{"formula": "Nb5Zn", "sg": "P-62m", "xc": "GGA-PBEsol", "mean density of states in a window of roughly ±0.2 eV centred on E_F [states/eV per atom]": 1.250}
{"formula": "ordered Mg₀.₅Cd₀.₅S", "sg": "Pmn2₁, no. 31", "xc": "r²SCAN", "average QTAIM atomic volume of Mg [Å3]": 6.2, "average QTAIM atomic volume of Cd [Å3]": 19.9, "average QTAIM atomic volume of S [Å3]": 31.0}
{"formula": "PdSn₃(001) surface", "sg": "Cmce, no. 64", "case": "a half layer of Pd termination above 3 Sn", "xc": "r²SCAN", "work function Φ [eV]": 4.3}
{"formula": "amorphous In78Ge22 oxide", "xc": "r2SCAN with HSE06's shift", "remark": "a learned potential made the glass", "n(633 nm)": 2.049}
{"formula": "GaS₃Sc", "sg": "Cmc2₁, no. 36", "xc": "HSE06+D3", "magnetic moment per atom [μB/atom]": 0.0}
{"formula": "InMg₁₄Sc", "sg": "P4/mmm, no. 123", "xc": "r²SCAN", "Sc 3d orbital occupancy per atom": 2.3, "centroid of the occupied Sc 3d PDOS (E_F = 0) [eV]": -0.91, "In 5s orbital occupancy per atom": 1.8, "centroid of the occupied In 5s PDOS (E_F = 0) [eV]": -5.52, "In 5p orbital occupancy per atom": 3.5, "centroid of the occupied In 5p PDOS (E_F = 0) [eV]": -2.72}
{"formula": "InAuAs2", "sg": "P2/m", "xc": "PET-OMat-S (machine-learned potential)", "remark": "without LO-TO splitting", "highest phonon wavenumber at q = 0 (without LO–TO splitting) [cm⁻¹]": 220}
{"formula": "La3NiAlS7", "sg": "P63", "case": "Ni migration by the vacancy mechanism, charge: 2, path: the easiest", "xc": "HSE06 on a learned potential's paths", "barrier height for migration [eV]": 0.88}
{"formula": "U₂O(PO₄)₂ (diuranium oxide phosphate)", "sg": "Cmce, no. 64", "xc": "r2SCAN+U", "root-mean-square displacement of U along one axis at 298 K [Å]": 0.071, "root-mean-square displacement of P along one axis at 298 K [Å]": 0.076, "root-mean-square displacement of O along one axis at 298 K [Å]": 0.121}
{"formula": "Al₃AsSe₃", "sg": "Cm, no. 8", "xc": "r2SCAN+rVV10", "vibrational free energy at 50 K [meV/atom]": 40, "vibrational free energy at 100 K [meV/atom]": 37, "vibrational free energy at 200 K [meV/atom]": 20, "vibrational free energy at 600 K [meV/atom]": -129, "vibrational free energy at 1000 K [meV/atom]": -349}
{"formula": "BeIn₂Se₄", "sg": "I4̄, no. 82", "xc": "r2SCAN+rVV10", "conduction-band effective mass [m₀]": 0.20}
{"formula": "CaSc2O4", "sg": "Cmcm", "case": "N on O's site, site 4a at 0 0 0", "xc": "r2SCAN with HSE06 band edges", "remark": "further charges may be stable", "zero-phonon line for electron capture in charge state 0 [eV]": 2.68}
{"formula": "Bi₂O₂Se (bismuth oxyselenide)", "sg": "I4/mmm, no. 139", "case": "+1% biaxial strain in the (100) plane", "xc": "LDA", "lowest Γ-point phonon frequency excluding acoustic modes (imaginary reported as negative) [cm⁻¹]": 23.44}
{"formula": "Ge2TeS", "sg": "Pm", "case": "(001) surface", "xc": "r2SCAN+rVV10", "γ_surf [J m⁻²]": 0.2}
{"formula": "F₆NaRbSi", "sg": "P312, no. 149", "xc": "r2SCAN shifted to the HSE06 gap", "long-wavelength index of refraction": 1.32, "optical permittivity ε_opt": 1.74, "refractive index n (λ = 589 nm)": 1.32, "long-wavelength refractive-index anisotropy": 0.001, "birefringence at a wavelength of 589 nm": 0.000, "Abbe number": 130}
{"formula": "Li₂SnF₆ (lithium hexafluorostannate)", "sg": "P4₂/mnm, no. 136", "case": "(101) slab, F termination above Li, from the bulk band edges", "xc": "r²SCAN", "E_vac − E_VBM [eV]": 9.6}
{"formula": "wurtzite silicon carbide", "case": "In-on-Si substitution (In_Si)", "xc": "r2SCAN, against HSE06's band edges", "acceptor transition level relative to the valence band maximum [eV]": 0.25, "distance of the deepest charge transition level from the closer band edge [eV]": 0.25}
{"formula": "CuLa₃Zn₂", "sg": "P4/mmm, no. 123", "xc": "r²SCAN", "lightness in the CIE L*a*b* color space": 82, "a* value": -3, "CIELAB b*": 0.00, "CIELAB chroma": 3}
{"formula": "Al₃As₃GaN", "sg": "P3m1, no. 156", "xc": "HSE", "calculated min. direct gap [eV]": 0.153}
{"formula": "O₁₂Sc₂WY₄", "sg": "P1, no. 1", "xc": "r²SCAN", "maximum zone-centre vibrational frequency of the computational cell [cm⁻¹]": 814.4, "mixing energy relative to Sc₆WO₁₂ and Y₆WO₁₂ in the R3̄ structure [meV/atom]": 11.62}
{"formula": "Sc₅Sn₃", "sg": "I4/mcm, no. 140", "xc": "r²SCAN", "magnetic moment per atom [μB/atom]": 0.5}
{"formula": "Ac₃O₈PuRb₃", "sg": "R3̄m, no. 166", "xc": "r²SCAN", "energy above hull (E_hull) [meV/atom]": 36, "cohesive energy [eV/atom]": 5.47, "density [g cm⁻³]": 6.62, "formation energy with SOC [eV/atom]": -2.891}
{"formula": "C₂GaV₄", "sg": "P6₃/mmc, no. 194", "xc": "r²SCAN", "E_form [eV/atom]": -0.6}
{"formula": "F₆FeRb", "sg": "R3̄m, no. 166", "xc": "r2SCAN+rVV10", "E_form [eV/atom]": -2.4}
{"formula": "Al₃Pd₄", "sg": "R3̄, no. 148", "xc": "r²SCAN", "Fermi-level density of states [per eV per atom]": 0.35}
{"formula": "Ba₃MgNb₂O₉ (barium magnesium niobate)", "sg": "P3̄m1, no. 164", "xc": "r2SCAN+rVV10", "calculated band gap [eV]": 3.3}
{"formula": "FeNbPtRh", "sg": "Pmmm, no. 47", "xc": "r²SCAN", "EFG asymmetry (Nb)": 0.98, "absolute value of eQV_zz/h at the niobium nucleus [MHz]": 4.02, "highest zero-field quadrupole resonance frequency of the Nb nuclei [MHz]": 0.615, "principal component of the electric field gradient at the iron site [×10²¹ V/m²]": 4.03, "EFG asymmetry (Fe)": 0.27}
{"formula": "HfO₁₀Sc₄Ti", "sg": "Cm, no. 8", "case": "neutral antisite Ti on the Sc sublattice (Ti_Sc) (site 2 of 4), 48-atom cell, from the pure elements", "xc": "BEEF-vdW", "remark": "doubtful: it includes the strain energy of another functional's geometry", "formation energy [eV]": 1.9}
{"formula": "Ba₃Se₂Te", "sg": "P3̄m1, no. 164", "xc": "r2SCAN+rVV10", "C11 [GPa]": 64.7, "C12 [GPa]": 20.1, "C13 [GPa]": 28.0, "C33 [GPa]": 56.7, "C44 [GPa]": 30.8, "C14 [GPa]": 11.2}
{"formula": "GaIn₃Se₂Te₂", "sg": "R3m, no. 160", "case": "+1.2% biaxial strain in the (0001) plane", "xc": "rev-vdW-DF2", "cell volume per atom [A^3/atom]": 32}
{"formula": "AlNi₂Tb₂", "sg": "Immm, no. 71", "xc": "r²SCAN", "unscreened Drude plasma energy [eV]": 3.89, "lowest of the three principal unscreened plasma energies [eV]": 2.89, "lowest volume plasmon energy E_p [eV]": 14.39, "−ε_1/ε_2 at 633 nm": 0.07, "solar absorptance at zero transmittance [%]": 39, "light transmittance τ_v of a 10 nm layer [%]": 24}
{"formula": "Pm-3m CsBr(110) on R-3c AlF3(10-14)", "xc": "r2SCAN+rVV10", "work of separation (WoS) [J m⁻²]": 0.434, "smallest cross-interface atomic separation [Å]": 2.45, "interface dipole barrier [eV]": -1.72}